Computed values

crystal & space group & method & result \\
\hline
Ag6 As1 P1 S6 & R3 & DFT-PBEsol & unit cell volume (hexagonal axes) 854.0 Å³; number of formula units Z 3; volume per atom 20.33 Å³ \\
AlGa3AsP3 & R3m & DFT-PBE & unit cell volume (hexagonal axes) 524.4 Å³; number of atoms in the cell 24 \\
Eu1 K1 S4 Si1 & P2_1 & vdW-DF2 & unit cell volume 381.5 Å³; number of formula units Z 2 \\
As2 Ga3 N1 & P3m1 & PET-OMat-S (machine-learned potential) & unit cell volume 117.5 Å³; number of atoms in the cell 6; volume per atom 19.59 Å³ \\
As3 P1 Zn6 & R-3m & DFT (LDA) & unit cell volume (hexagonal axes) 558.6 Å³; number of formula units Z 3 \\
La2ZnGa4Al3 & P-4m2 & DFT-r2SCAN & unit cell volume (Z = 1) 203.5 Å³ \\
Cd2PAt & I-42d & DFT-r2SCAN & unit cell volume (16 atoms) 532.9 Å³; volume per atom 33.31 Å³ \\
Sn2CGe & P3m1 & DFT-PBE & unit cell volume (8 atoms) 184.7 Å³; volume per atom 23.09 Å³ \\